Calculated properties

TiPoO4 [#36] by r2SCANh => calculated VBM–CBM gap 3.9 eV